Calculated properties

CdSb₄Te₇ (#164) was studied in r²SCAN+rVV10, where its average volume per atom equals 32.1 Å^3/atom.
Within r²SCAN+rVV10, Pd₂CrSe₆ (#12) is found to have a Pd 4d projected DOS at the Fermi level (states/eV per Pd atom) of 0.099, a Cr 3d projected DOS at the Fermi level (states/eV per Cr atom) of 0.20 and a Se 4p projected DOS at the Fermi level (states/eV per Se atom) of 0.32.
Within DFT-r2SCAN, the (111) surface plane of Fe₂Al₉ (#14) is found to have a work function Φ of 4.11 eV.
Within r²SCAN+rVV10, C₃H₅N₉ (#2) is found to have a specific isochoric heat capacity c_v at T = 298 K of 0.961 J g⁻¹ K⁻¹.